| Crystal | Space group | System | Functional | Remark | Result |
|---|---|---|---|---|---|
| Nb3Te4 (10-10)/AgGaTe2 (110) | - | - | r²SCAN+rVV10 | - | shortest distance across 2.77 Å; interface dipole -1.16 eV |
| CoNiB2 | Amm2, No. 38 | - | r²SCAN | - | reflectance (450 nm) 48 %; reflectance (550 nm) 55 %; reflectance (633 nm) 54 %; reflectance (650 nm) 54 % |
| ThAu4 | C2/m, No. 12 | - | r²SCAN | - | nearest neighbours (Au–Au) 2.72 Å; nearest neighbours (Th–Au) 3.10 Å |
| Tl4ZrSe4 | C2/m, No. 12 | 2D form, 1L | rev-vdW-DF2 | - | surface ionization energy 4.68 eV |
| YRu2Al2B | P4/mmm, No. 123 | - | r²SCAN | - | quadrupole coupling size (B) 1.53 MHz; highest NQR line (B) 0.765 MHz |
| C | Fd-3m, No. 227 | C-Ge pair (C_i–Ge_C) | HSE06 | another spin is within 0.1 eV | net spin moment (charge 0) 0 μB |
| monolayer GeSe on RuO2(110) | - | - | r²SCAN+rVV10 | the sheet didn't stay whole | unrelaxed work of separation 1.99 J/m²; spacing 1.72 Å; work function of the contact 5.50 eV; change of vacuum level on adding the sheet -1.01 eV |
| Cu2ZnSiSe2S2 | C2, No. 5 | - | r²SCAN+SOC | - | undoped conductivity over relaxation time (best conducting, 900 K) 0.0042 ×10¹⁸ per Ω m s; undoped conductivity over relaxation time (second, 900 K) 0.0041 ×10¹⁸ per Ω m s; undoped conductivity over relaxation time (third, 900 K) 0.0033 ×10¹⁸ per Ω m s |